DFT results

With r²SCAN, we obtain for Na2 O6 Si2 Zn1 (space group Fdd2) a static dielectric constant of 5.9.
With r²SCAN, we obtain for B8 Cr2 Sc1 Y1 (space group Pmc21) a shear modulus of 212 GPa, a Young's modulus of 476 GPa, a Poisson ratio of 0.12, a density of 4.77 g/cm³, a hydrostatic bulk modulus of 208 GPa and a universal anisotropy index of 0.06.
With HSE06, we obtain for Na2NpSbSe4 (space group P2/m) a calculated band gap of 1.42 eV.
With r²SCAN, we obtain for F1 O3 Se1 Y1 (space group P21/m) (+1.5% strain applied along the [100] axis) a longest distance from Y to its first shell of neighbours of 2.396 Å and a mean transverse strain of -0.330 %.